First-principles data

wurtzite CdS [#186] / r2SCAN+rVV10 / enthalpy of formation: -0.8 eV/atom [observed: formation enthalpy = -0.839 eV/atom (hexagonal)]
CuGa [#221] / r2SCAN+rVV10 / enthalpy of formation: 0.0 eV/atom